With Boltzmann equation in r²SCAN, with O's mass set to 1, we obtain for Y$_{4}$Al$_{2}$O (I4/mmm) (temperature: 300, grain: 20, mass of: O, mass: 1.0) an average frequency-normalised phonon broadening at 300 K from Boltzmann transport in r2SCAN with a modified mass for one element of 6.27 %, a wave-like tunneling fraction of the lattice thermal conductivity at 300 K from the Boltzmann transport equation in r2SCAN with the mass of one element altered of 2.92 %, a Γ$_{4ph}$/Γ$_{total}$ of heat-carrying phonons at 300 K (r2SCAN, BTE, mass of one element changed) of 15.3 % and a κ-weighted median phonon MFP at 300 K with mass substitution on one element (Boltzmann transport, r2SCAN meta-GGA) of 51.6 nm. Calculations on spinel CoCr$_{2}$O$_{4}$ (Fd$\bar{3}$m) (temperature: 300, mass of: Cr, mass: 27.0) with Boltzmann equation in r²SCAN, with Cr's mass set to 27 yield an average frequency-normalised phonon broadening at 300 K from Boltzmann transport in r2SCAN with a modified mass for one element of 0.50 %, a wave-like tunneling fraction of the lattice thermal conductivity at 300 K from the Boltzmann transport equation in r2SCAN with the mass of one element altered of 2.00 %, a Γ$_{4ph}$/Γ$_{total}$ of heat-carrying phonons at 300 K (r2SCAN, BTE, mass of one element changed) of 4.0 % and a κ-weighted median phonon MFP at 300 K with mass substitution on one element (Boltzmann transport, r2SCAN meta-GGA) of 151.9 nm.